Calculated properties

InGaAl2N4 (indium gallium aluminum nitride) (P-42m); r²SCAN; cell volume V 94.59 Å³; number of formula units Z 1; volume per atom 11.82 Å³
InSnSb (indium tin antimonide) (R3m); r2SCAN+SOC; cell volume V (hexagonal axes) 536.4 Å³; number of atoms in the cell 18
Ca4Al2Sb2Te3 (P63/mmc); r2SCAN+rVV10; cell volume V (22 atoms) 662.9 Å³; volume per atom 30.13 Å³
NpOI (P4/nmm); r2SCAN+D3(BJ); cell volume V (6 atoms) 148.4 Å³
SrFe4Si2P2 (P4/mmm); r²SCAN; cell volume V (Z = 7) 935.5 Å³; volume per atom 14.85 Å³
Ag2AuAsS4 (P-42m); WC; cell volume V 179.3 Å³; number of atoms in the cell 8; volume per atom 22.41 Å³
Y2PdSe (yttrium palladium selenide) (R-3m); r²SCAN; cell volume V (hexagonal axes) 293.3 Å³; number of formula units Z 3
MgHfFe4 (F-43m); r²SCAN; cell volume V 341.5 Å³; number of formula units Z 4; volume per atom 14.23 Å³
CaZnO2 (P3m1); rigid-ion Morse (force field); cell volume V 59.88 Å³; number of atoms in the cell 4
VTiO4 (Cmmm); GGA-PBE; cell volume V (Z = 2) 124.6 Å³
Ag9In2Sn (P-3m1); GGA-PBEsol; cell volume V 214.2 Å³; number of formula units Z 1
La2SbSe (Fd-3m); SevenNet-0 (machine-learned potential); cell volume V 2037 Å³; number of atoms in the cell 64; volume per atom 31.82 Å³
Sc2Hf3N5 (C2/m); r²SCAN; cell volume V (Z = 2) 229.4 Å³; volume per atom 11.47 Å³
K2TiO2F2 (Imm2); r2SCAN+rVV10; cell volume V 200.1 Å³; number of atoms in the cell 14
AlBN2 (R3m); PET-OMat-S (machine-learned potential); cell volume V (hexagonal axes) 100.1 Å³; number of formula units Z 3; volume per atom 8.340 Å³
HfMoSi (Fmmm); r²SCAN; cell volume V (24 atoms) 386.8 Å³
Ti2CuPb intermetallic (P4/mmm); HSE12s; cell volume V 69.05 Å³; number of atoms in the cell 4
Ni7MnO16 (nickel manganese oxide) (P-3m1); r2SCAN+U+rVV10; cell volume V 233.8 Å³; number of formula units Z 1
zinc-blende Si0.5Ge0.5; GGA-PBEsol; cell volume V (8 atoms) 171.6 Å³
MnAlSi (manganese aluminum silicide) (I4mm); r²SCAN; cell volume V 71.22 Å³; number of formula units Z 2
YMn2Sn2 intermetallic (I4/mmm); GGA-PBEsol (remark: not the ground state); cell volume V (Z = 2) 197.7 Å³
WO3 (tungsten oxide) (Imma); PET-OMAD-S (machine-learned potential); cell volume V 217.2 Å³; number of atoms in the cell 16
Ru2YLaGe2Si4 (Amm2); r²SCAN; cell volume V (20 atoms) 362.9 Å³
Li6Ni2CuN3 (lithium nickel copper nitride) (P-3m1); r²SCAN; cell volume V (Z = 1) 127.7 Å³; volume per atom 10.64 Å³
CsSrI3 (cesium strontium iodide) (Cmcm); r²SCAN; cell volume V (Z = 4) 970.8 Å³; volume per atom 48.54 Å³
LaNiAs (lanthanum nickel arsenide) (P63/mmc); r²SCAN; cell volume V (6 atoms) 123.2 Å³
Sr2MnAlS5 (P1); r²SCAN; cell volume V 806.0 Å³; number of formula units Z 4
K2S (Fm-3m); r²SCAN; cell volume V 406.2 Å³; number of atoms in the cell 12
Fr2Na3Cl5 (francium sodium chloride) (Immm); r2SCAN+rVV10; cell volume V (Z = 2) 627.8 Å³; volume per atom 31.39 Å³
Tb2Pd2Sn intermetallic (P4/mbm); r²SCAN; cell volume V 219.1 Å³; number of atoms in the cell 10
AgCu4 intermetallic (C2/m); EAM (force field); cell volume V (Z = 2) 130.4 Å³
Sn2Ag3Ge3P6 (I-43m); r²SCAN; cell volume V 1172 Å³; number of formula units Z 4